Within r²SCAN, SrGa<sub>2</sub>O<sub>4</sub> (P2<sub>1</sub>) is found to have an electron Fröhlich coupling constant of 2.24, a polaronic binding energy of a conduction electron of 116 meV, a polaronic electron mass of 0.58 mₑ, a hole Fröhlich parameter α<sub>h</sub> of 6.55 and an average longitudinal optical (LO) phonon energy of 50 meV.
Within r2SCAN+rVV10 and r2SCAN, Be2(BO3)(OH)·H2O (P1) is found to have an electron Fröhlich coupling constant of 1.85, a polaronic binding energy of a conduction electron of 215 meV, a polaronic electron mass of 0.77 mₑ, a hole Fröhlich parameter α<sub>h</sub> of 5.36 and an average longitudinal optical (LO) phonon energy of 113 meV.
Within r2SCAN+rVV10 and r2SCAN, SeS (C2) is found to have an electron Fröhlich coupling constant of 0.088, a polaronic binding energy of a conduction electron of 1.9 meV, a polaronic electron mass of 0.64 mₑ, a hole Fröhlich parameter α<sub>h</sub> of 0.096, a hole polaron binding energy of 2.0 meV and a h⁺ polaron eff. mass of 0.85 mₑ.
Within r²SCAN, Ca<sub>3</sub>Ge<sub>2</sub>P<sub>4</sub> (P2<sub>1</sub>/c) is found to have an electron Fröhlich coupling constant of 0.720, a polaronic binding energy of a conduction electron of 27 meV, a polaronic electron mass of 0.77 mₑ, a hole Fröhlich parameter α<sub>h</sub> of 0.728, a hole polaron binding energy of 27 meV and a h⁺ polaron eff. mass of 0.76 mₑ.